Calculated properties

| Formula | Space group | Functional | Remark | Result |
|---|---|---|---|---|
| Sr3TiIrO7 | #107 | r2SCAN meta-GGA | - | total magnetic moment per formula unit 0.99 μB |
| Mg2Au5Ga | #55 | r2SCAN meta-GGA | - | magnetic moment 0.00 μB/formula unit |
| EuAu4Pb6 | #121 | PBE+U | another spin order may be lower | total magnetic moment 7.2 μB per formula unit |
| ZrCoAl5 | #123 | r2SCAN meta-GGA | - | magnetic moment per formula unit 0.00 μB |
| SrAgFeO3 | #10 | GGA-PBEsol | another spin order may be lower | net moment 3.0 μB/formula unit |
| Li3UO3N | #12 | r2SCAN meta-GGA | - | magnetic moment 0.00 μB per formula unit |
| CsAlSbBr7 | Cm | r2SCAN meta-GGA | - | total magnetic moment 0.00 μB/formula unit |
| YRhO3 | #167 | r2SCAN meta-GGA | - | net magnetic moment 0.00 μB per formula unit |
| Ag4TeS5 | #8 | r2SCAN+rVV10 | - | magnetic moment 0.00 μB/formula unit |
| Zr24N31 | #6 | r2SCAN meta-GGA | - | magnetic moment per formula unit 0.00 μB |
| manganese bismuth telluride | #166 | r2SCAN+rVV10 | - | magnetic moment 0.00 μB/formula unit |
| Sc8PtGa2 | #12 | r2SCAN meta-GGA | - | net magnetic moment 0.00 μB per formula unit |